We ran DFT (r2SCAN) on Pb3Ir3O11 (Pn-3) and found that its magnetic moment per formula unit is 0.00 μB. When strontium monosulfide (Pm-3m) is calculated with r2SCAN+rVV10, the magnetic moment per formula unit is 0.00 μB. When Tc4Os3Al (P2/m) is calculated with DFT (r2SCAN), the magnetic moment per formula unit is 0.00 μB. We ran DFT (r2SCAN) on europium triperchlorate (P63/m) and found that its net moment per formula unit is 6.00 μB. When Fe2NiAlC (P4/mmm) is calculated with DFT (r2SCAN) (remark: another spin order may be lower), the M_tot per f.u. is 4.01 μB. We ran r2SCAN+U on MgFeF4 (P-1) and found that its total magnetic moment is 0.00 μB/formula unit. When SrRh3Zn2 (P6/mmm) is calculated with r2SCAN+rVV10, the M_tot per f.u. is 0.00 μB. When cadmium(II) oxalate (P21/c) is calculated with DFT (r2SCAN), the magnetic moment is 0.00 μB/formula unit. When Tl2BaSrF6 (P4mm) is calculated with hybrid DFT (HSE06), the magnetic moment is 0.00 μB/formula unit. When BaTaNbO6 (Pmc21) is calculated with DFT (r2SCAN), the M_tot per f.u. is 0.00 μB. We ran WC on MnCr2WO8 (Cmmm) (remark: not the ground state) and found that its net magnetic moment is 8.84 μB/formula unit. When CaIn2O2Cl4 (C2/m) is calculated with vdW-DF-cx, the total spin moment per formula unit is 0.00 μB. We ran DFT (r2SCAN) on NaH2Cl (P63/mmc) and found that its magnetic moment per formula unit is 0.00 μB. We ran r2SCAN+rVV10 on Na2CuBe3P3 (Imm2) and found that its total magnetic moment is 0.00 μB per formula unit. We ran DFT (r2SCAN) on YTa3N6 (P63/m) and found that its M_tot per f.u. is 0.00 μB. When BiScSe3 (Pnma) is calculated with r2SCANh, the magnetic moment per formula unit is 0.00 μB.